Computed values

crystal & symmetry & theory & remark & result \\
\hline
NaSrSb & Pnma, no. 62 & r2SCAN+rVV10 & - & net moment per formula unit 0.00 μB \\
TlTb4Te3 & P2/c, no. 13 & r2SCAN+rVV10 & 4f moments left out & magnetic moment 0.00 μB per formula unit \\
GeSi2C3 & Cmc21, no. 36 & HSE06+D3 & - & net magnetic moment per f.u. 0.00 μB \\
delafossite YCuO2 & R-3m, no. 166 & r2SCAN+rVV10 & - & total magnetic moment per formula unit 0.00 μB \\
Nb2Co3Sn2 & P-4m2, no. 115 & r²SCAN & - & magnetic moment 2.99 μB per formula unit \\
NbPd2Cu & P4/mmm, no. 123 & WC & doubtful: a missing or small moment may come from starting with too little spin, or none & magnetic moment per formula unit 0.00 μB \\
Ca3Zn3Te2O12 & Ia-3d & HSE & - & total spin moment per formula unit 0.00 μB \\
BaCu2Ge2 & P4/nmm, no. 129 & r²SCAN & - & magnetic moment 0.00 μB per formula unit \\
Ca5Ac2 & I4/mmm & r²SCAN & - & net magnetic moment per f.u. 0.00 μB \\
Na2OsRuF12 & C2, no. 5 & HSE & another spin order may be lower & total magnetic moment 6.00 μB per formula unit \\
HgSnI2 & P-3m1, no. 164 & r2SCAN+rVV10 & - & net moment 0.00 μB/formula unit \\
CrHfC2 & I41/amd, no. 141 & DFT-LDA & another spin order may be lower & magnetic moment per formula unit 0.86 μB \\
tetrataenite (NiFe) & - & r²SCAN & not the ground state & total spin moment 0.08 μB per formula unit \\
CrCo2PtN & P4/mmm, no. 123 & DFT-LDA & another spin order may be lower & magnetic moment 1.51 μB/formula unit \\
Na2Ti2Sb2O & I4/mmm, no. 139 & GGA-PBE & - & magnetic moment 0.50 μB per formula unit \\
Li2NiMn3O8 & R-3m, no. 166 & r²SCAN & not the ground state & magnetic moment 11.00 μB per formula unit \\
FeNi2Pt8 & C2/m & r²SCAN & - & net magnetic moment 8.02 μB per formula unit \\
RhCo & P-6m2, no. 187 & GGA-PBEsol & - & magnetic moment 2.32 μB per formula unit \\
PbVI4 & C2/m, no. 12 & r2SCAN+U+rVV10 & - & magnetic moment per formula unit 3.0 μB \\
CrTeI & I41md, no. 109 & r2SCAN+rVV10 & - & net magnetic moment 3.0 μB per formula unit \\
ZrNb3CrN5 & Imm2 & GGA-PBEsol & another spin order may be lower & magnetic moment 1.51 μB/formula unit \\
Ni2SeO & P4/mmm, no. 123 & PW91 & another spin order may be lower & total magnetic moment 1.37 μB/formula unit \\
BiAs & R3c & r2SCAN+rVV10 & - & net magnetic moment 0.00 μB per formula unit \\
NbHSe2 & R3m & vdW-DF-cx & - & total magnetic moment 0.00 μB per formula unit \\
Eu2ReC3H & Immm, no. 71 & r²SCAN & - & net magnetic moment 0.00 μB/formula unit \\
Sc5O2N3 & C2/m, no. 12 & r²SCAN & - & total magnetic moment 0.00 μB per formula unit \\
CrFeSi & Cmmm, no. 65 & r²SCAN & - & net moment 0.00 μB/formula unit \\
YMg3Hf12C4N12 & Fmm2 & r²SCAN & - & magnetic moment 0.00 μB/formula unit \\
Sr3O2 & I4/mmm, no. 139 & r²SCAN & - & total magnetic moment 0.00 μB per formula unit \\
InCl & Cmcm & r²SCAN & - & magnetic moment per formula unit 0.00 μB \\
DyAgSe2 & P212121, no. 19 & r2SCANh & 4f moments left out & total magnetic moment 0.00 μB per formula unit \\
Mn2CrO4 & Cc, no. 9 & PBE+U & - & net moment 0.00 μB/formula unit \\